We ran r2SCAN on LiBeSbF<sub>6</sub> (P2<sub>1</sub>) and found that its volumetric mass density is 3.56 g/cm³, its energy relative to competing phases is 58 meV atom⁻¹ and its cohesive energy E<sub>c</sub> is 4.39 eV per atom.